At the r²SCAN level, TaNbVWTe8 (space group Cm) (biaxially strained by +4.5% in the (100) plane, cell otherwise fixed) shows a magnetic moment per atom of 0.21 Bohr magnetons per atom. According to r²SCAN, Y2Co5As2 (space group P4/mmm) has a magnetic moment per atom of 0.55 Bohr magnetons per atom. At the r2SCAN+rVV10 level, CuMn2P2N5 (space group Cmc21) shows a magnetic moment per atom of 0.00 Bohr magnetons per atom. According to r²SCAN, YScGaGe (space group Amm2) has a magnetic moment per atom of 0.00 Bohr magnetons per atom. According to vdW-DF2, Ca2IrNi (space group R3m) has a magnetic moment per atom of 0.00 Bohr magnetons per atom. At the r²SCAN level, Li2PaO3 (space group Cmmm) shows a magnetic moment per atom of 0.00 Bohr magnetons per atom. At the r2SCAN+rVV10 level, 3R-NbS2 (space group R3m) shows a magnetic moment per atom of 0.00 Bohr magnetons per atom. According to HSE, VCr3Se5S (space group P1) has a magnetic moment per atom of 1.10 Bohr magnetons per atom. According to r²SCAN, Cu2CoSnSe4 (space group I-42m) has a magnetic moment per atom of 0.00 Bohr magnetons per atom. At the GGA-PBEsol level, Ti5Co4Ag (space group P4/mmm) (remark: doubtful) shows a magnetic moment per atom of 0.26 Bohr magnetons per atom. At the r2SCAN+U+rVV10 level, Ag3Co2Br8 (space group C2/m) shows a magnetic moment per atom of 0.40 Bohr magnetons per atom. At the HSE level, MnFe2Si3 (space group Cmmm) shows a magnetic moment per atom of 1.07 Bohr magnetons per atom. At the r2SCAN+rVV10 level, FeMnPt4Ni4 (space group P4mm) (remark: not the ground state) shows a magnetic moment per atom of 1.19 Bohr magnetons per atom. According to r²SCAN, Y2FeIr4Ge3 (space group P-4m2) has a magnetic moment per atom of 0.00 Bohr magnetons per atom. At the r²SCAN level, schafarzikite-type MgSb2O4 shows a magnetic moment per atom of 0.00 Bohr magnetons per atom. At the GGA-PBEsol level, MnPdNi5 (space group Imm2) shows a magnetic moment per atom of 0.98 Bohr magnetons per atom. According to r²SCAN, LiSn2F9 (space group P-3c1) has a magnetic moment per atom of 0.00 Bohr magnetons per atom. At the r²SCAN level, Y2ThSi12O4 (space group R-3m) shows a magnetic moment per atom of 0.00 Bohr magnetons per atom. According to HSE06+D3, ZnPo (space group F-43m) has a magnetic moment per atom of 0.00 Bohr magnetons per atom. At the r2SCAN+rVV10 level, Ti3GaO (space group Cmcm) shows a magnetic moment per atom of 0.00 Bohr magnetons per atom. At the r²SCAN level, Ac6BiO12 (space group R-3) shows a magnetic moment per atom of 0.05 Bohr magnetons per atom. According to r²SCAN, Ru3Ir7 (space group C2/m) has a magnetic moment per atom of 0.00 Bohr magnetons per atom. At the r²SCAN level, Mn2NiGe2 (space group Pmc2_1) shows a magnetic moment per atom of 0.00 Bohr magnetons per atom. According to r2SCAN+U, YAlO3 (space group Pnma) has a magnetic moment per atom of 0.00 Bohr magnetons per atom. At the r2SCAN+U level, Li2MgIn2VO6 (space group C2/m) shows a magnetic moment per atom of 0.00 Bohr magnetons per atom. At the r²SCAN level, Ni3RhPd (space group P-1) shows a magnetic moment per atom of 0.76 Bohr magnetons per atom. At the r²SCAN level, MnPa2S5 (space group Pbam) shows a magnetic moment per atom of 0.00 Bohr magnetons per atom. According to r²SCAN, Ti3N2 (space group R-3c) has a magnetic moment per atom of 0.00 Bohr magnetons per atom. At the r2SCAN+rVV10 level, CuV4Te8 (space group F-43m) shows a magnetic moment per atom of 0.53 Bohr magnetons per atom. According to r2SCAN+rVV10, SnNbSe4 (space group C2/m) has a magnetic moment per atom of 0.00 Bohr magnetons per atom. At the r²SCAN level, MnPt4Zn5 (space group Pmma) shows a magnetic moment per atom of 0.00 Bohr magnetons per atom. At the PBEsol+U+SOC level, NdAlH6 (space group R-3m) (remark: not the ground state) shows a magnetic moment per atom of 0.37 Bohr magnetons per atom.